DFT results

When Ti4WCo (Cmmm) is calculated with EAM (force field), the mean atomic volume is 16.4 Å^3/atom.

When CuGaSi2As4(103) (#121) is calculated with DFT (r2SCAN), the surface energy is 0.81 J/m2.

We ran DFT (r2SCAN) on Y2ZrPt2 (#127) and found that its unscreened Drude ħω_p is 3.17 eV, its unscreened plasma energy (minimum over polarisation directions) is 2.70 eV, its ħω of the lowest plasmon is 12.13 eV, its plasmonic FOM (−Re ε/Im ε) at 633 nm is 0.03, its total solar absorptance of an opaque surface is 43 % and its visible light transmittance of a 10 nm film is 24 %.

When Bi2MnSe4 (C2/m) is calculated with r2SCAN+rVV10, the magnitude of the Mn spin magnetic moment with spin-orbit coupling is 4.37 Bohr magnetons.

When P-4m2 InGaP2(100) [zincblende (110)] on P-4m2 AlInAs2(112) [zincblende (110)], fit 3 is calculated with r2SCAN+rVV10, the ideal work of separation is 1.76 J/m2, the shortest cross-interface distance d_min is 2.38 Å and the interface dipole energy is 0.25 eV.

We ran hybrid DFT (HSE06) on Cu3Cr(PO4)4 (#6) and found that its theoretical bandgap is 1.26 eV.

We ran DFT (r2SCAN) on Mn2Ga (#194) and found that its mean atomic volume is 14.6 Å^3/atom.

We ran r2SCAN+rVV10 on MgB2O4 (Pbcn) and found that its formation energy per atom is -2.73 eV/atom.

When NbCoB2(010) (#62) (6.3 Å slab) is calculated with DFT (LDA), the average DOS within approximately ±0.2 eV of the Fermi level is 0.633 states/eV per atom.

When Zr3Co39Ga38 (#83) is calculated with DFT (r2SCAN), the energy relative to competing phases is 46 meV atom⁻¹, the cohesive energy is 4.05 eV/atom and the Fermi-level density of states is 0.32 per eV per atom.

We ran DFT (PBEsol) on α-BaZrP2O8 (#12) and found that its mean atomic volume is 14.9 Å^3/atom.

When PbZn2O3 (#71) is calculated with DFT (PBEsol), the minimum optical phonon frequency ω_min at the Γ point (imaginary modes negative) is -149.6 cm⁻¹, the direction-averaged optical dielectric constant is 7.048 and the static refractive index n(0) averaged over directions is 2.655.

We ran DFT (r2SCAN) on NiSn (#194) (elements: metals) (remark: another defect is cheaper) and found that its minimum anti-site pair energy is 3.66 eV.

We ran rSCAN on Co3Ni (P-6m2) (+0.5% biaxial strain in the (0001) plane) and found that its average DOS within approximately ±0.2 eV of the Fermi level is 0.770 states/eV per atom, its average Fermi velocity is 3.680 10⁵ m/s, its spin polarization near the Fermi level is -67.07 %, its maximum site-projected spin moment is 1.812 Bohr magnetons, its strain energy is 0.813 meV atom⁻¹ and its ⟨σ_∥⟩ (tension positive) is 2.353 GPa.

We ran r2SCAN+rVV10 on 2H-tungsten ditelluride (at 600 kelvin) and found that its force from third-order IFCs as % of that from second-order IFCs at classical thermal displacements is 18, its percentage of the inverse lifetime of heat-carrying phonons due to four-phonon collisions is 7 and its percentage contribution of tunneling to thermal conductivity is 0.00.

When YAg4Ga2 (#65) is calculated with DFT (r2SCAN), the elastic modulus c44 is 39.9 GPa, the elastic modulus c55 is 37.6 GPa and the elastic modulus c66 is 42.5 GPa.